Computed values

Crystal & Space group & Functional & Result \\
\hline
cubic Zn$_{3}$P$_{2}$ (trizinc diphosphide) & Pn$\bar{3}$m, No. 224 & r2SCAN meta-GGA & unit cell volume 180.1 Å³; number of formula units Z 2 \\
orthorhombic BeHgZnSe$_{3}$ & Imm2, No. 44 & PET-OMat-S (machine-learned potential) & conventional cell volume 281.7 Å³; number of formula units Z 2 \\
β-Sn3N4 & P63/m & PET-MAD-S 1.6 (machine-learned potential) & volume of the unit cell (Z = 2) 234.5 Å³ \\
hexagonal AlB$_{2}$Sb$_{3}$ & P6$_{3}$mc, No. 186 & MACE-MPA-0 (machine-learned potential) & conventional cell volume 260.7 Å³; number of formula units Z 2 \\
rhombohedral Ge$_{2}$Se$_{3}$ & R$\bar{3}$m, No. 166 & r²SCAN+rVV10 & volume of the conventional unit cell (hexagonal axes, Z = 3) 331.9 Å³ \\
hexagonal SrHOBr & P6$_{3}$mc, No. 186 & r2SCAN meta-GGA & unit cell volume 161.2 Å³; number of formula units Z 2 \\
rhombohedral TlBiS$_{2}$ (thallium bismuth disulfide) & R$\bar{3}$m, No. 166 & PET-OMat-S (machine-learned potential) & volume of the conventional unit cell (hexagonal axes) 332.6 Å³; number of atoms in the cell 12; volume per atom 27.72 Å³ \\
CsGeIO6 & P312 & r²SCAN+rVV10 & volume of the conventional unit cell 148.8 Å³; number of formula units Z 1 \\
ZrTa2C3 & Immm & DFT (PBEsol) & volume of the conventional unit cell (Z = 2) 137.7 Å³; volume per atom 11.47 Å³ \\
monoclinic W$_{4}$MoSi$_{10}$ & C2/m, No. 12 & DFT (PBEsol) & volume of the conventional unit cell 399.9 Å³; number of atoms in the cell 30 \\
tetragonal Ba$_{2}$Tl & I4/mmm, No. 139 & optB86b-vdW & volume of the conventional unit cell 269.5 Å³; number of formula units Z 2; volume per atom 44.92 Å³ \\
monoclinic PbSnSeTe & P2$_{1}$/m, No. 11 & HSE06 hybrid DFT & unit-cell volume 246.2 Å³; number of atoms in the cell 8; volume per atom 30.77 Å³ \\